tetragonal Al3Fe2Mn (space group P4/mmm, tetragonal) | DFT-PBEsol | unit cell volume (Z = 1): 71.14 Å³
Sc2NiAl3 (space group R-3m) | TM | unit cell volume (hexagonal axes): 295.9 Å³ | number of atoms in the cell: 18 | volume per atom: 16.44 Å³
hexagonal Sc5Ge3 (space group P63/mcm, hexagonal) | BEEF-vdW | unit cell volume (Z = 2): 324.2 Å³
orthorhombic HgPb2Te3 (space group Immm, orthorhombic) | MACE-MPA-0 (machine-learned potential) | unit cell volume: 400.8 Å³ | number of formula units Z: 2 | volume per atom: 33.40 Å³
monoclinic As2Cl2F6 (space group P21/m, monoclinic) | r2SCAN+D4 | unit cell volume (20 atoms): 362.2 Å³ | volume per atom: 18.11 Å³
monoclinic Ga5N2PAs2 (space group Cm, monoclinic) | DFT-PBE | unit cell volume (20 atoms): 353.8 Å³
GeGaSbSe (space group P3m1) | r2SCAN+D3(BJ) | unit cell volume: 109.0 Å³ | number of atoms in the cell: 4
triclinic Ag4MnIr3S8O32 (space group P-1, triclinic) | r2SCANh | unit cell volume: 604.8 Å³ | number of atoms in the cell: 48 | volume per atom: 12.60 Å³
tetragonal CdTl (space group P4/mmm, tetragonal) | DFT (LDA) | unit cell volume: 47.30 Å³ | number of formula units Z: 1 | volume per atom: 23.65 Å³
monoclinic KCa2Mo2O8(OH)·H2O (space group Cm, monoclinic) | DFT-r2SCAN | unit cell volume (36 atoms): 509.4 Å³
Pb2CdH6 (space group I4/mmm) | DFT (LDA) | unit cell volume: 211.4 Å³ | number of formula units Z: 2
hexagonal SnSi2 (space group P6/mmm, hexagonal) | MACE-MPA-0 (machine-learned potential) | unit cell volume: 62.18 Å³ | number of atoms in the cell: 3
orthorhombic Ag2Se3 (space group Fdd2, orthorhombic) | r2SCAN+rVV10 | unit cell volume: 988.0 Å³ | number of atoms in the cell: 40
monoclinic TaCaSrN3 (space group Cc, monoclinic) | r2SCANh | unit cell volume (24 atoms): 421.0 Å³
trigonal TiNa2F6 (space group P-3m1, trigonal) | PET-MAD-S 1.6 (machine-learned potential) | unit cell volume (Z = 1): 110.2 Å³ | volume per atom: 12.25 Å³
triclinic LiIn7V7O32Cl (space group P1, triclinic) | r2SCANh | unit cell volume: 640.8 Å³ | number of formula units Z: 1
Lu4SnN3 (space group P63/mmc) | DFT-r2SCAN | unit cell volume (16 atoms): 256.5 Å³
rhombohedral In3CdTl2F12 (space group R-3m, rhombohedral) | DFT-r2SCAN | unit cell volume (hexagonal axes): 1073 Å³ | number of formula units Z: 3 | volume per atom: 19.87 Å³
tetragonal YbCa2SbBr3 (space group P4/mmm, tetragonal) | r2SCAN+rVV10 | unit cell volume: 220.6 Å³ | number of formula units Z: 1
rhombohedral Ag2Ba3C6S4 (space group R-3m, rhombohedral) | r2SCAN+rVV10 | unit cell volume (hexagonal axes): 898.2 Å³ | number of atoms in the cell: 45
tetragonal MgBaTe2 (space group P4/mmm, tetragonal) | WC | unit cell volume (Z = 1): 142.7 Å³
C2H7BF4N4O (space group P21/c) | r2SCAN+rVV10 | unit cell volume: 658.2 Å³ | number of atoms in the cell: 76
tetragonal MoCdTeO6 (space group P-421m, tetragonal) | DFT-PBE | unit cell volume (18 atoms): 270.2 Å³
orthorhombic GaSc2N3 (space group Cmc21, orthorhombic) | DFT (LDA) | unit cell volume: 292.6 Å³ | number of atoms in the cell: 24